DFT results

Formula & Symmetry & Functional & Remark & Result \\
\hline
Co2Sn3Pb & Fmm2 & DFT-PBEsol & - & unit cell volume (Z = 4) 440.3 Å³; volume per atom 18.34 Å³ \\
Al7NiNb2Ti2 & Imm2 & DFT-PBEsol & - & unit cell volume 364.7 Å³; number of formula units Z 2; volume per atom 15.19 Å³ \\
Mg8Be8PbSn15P32 & P1 & r2SCANh & - & unit cell volume (64 atoms) 1426 Å³ \\
BiFeSrPbO6 & F-43m & DFT-PBEsol & not the ground state & unit cell volume (40 atoms) 536.9 Å³; volume per atom 13.42 Å³ \\
YCdAsSe & R3m & HISS+SOC & - & unit cell volume (hexagonal axes, Z = 3) 376.4 Å³ \\
Al2Ta & I4/mmm & DFT-PBEsol & - & unit cell volume (Z = 2) 98.17 Å³; volume per atom 16.36 Å³ \\
NaTl2InF6 & P-3m1 & PBE0 & - & unit cell volume (10 atoms) 239.9 Å³; volume per atom 23.99 Å³ \\
GdCuOSe & P4/nmm & PBEsol+U & - & unit cell volume (8 atoms) 130.0 Å³; volume per atom 16.25 Å³ \\
TaSr2N3 & C2/c & DFT (r2SCAN) & - & unit cell volume (Z = 8) 853.4 Å³ \\
K2Ca2SbBi & P4mm & DFT-PBEsol & - & unit cell volume (6 atoms) 232.6 Å³ \\
AlMn2MoB4 & Pmmm & MACE-MPA-0 (machine-learned potential) & - & unit cell volume 72.59 Å³; number of atoms in the cell 8; volume per atom 9.074 Å³ \\
MoGaCuO5 & P21/c & DFT (r2SCAN) & - & unit cell volume (Z = 4) 374.1 Å³; volume per atom 11.69 Å³ \\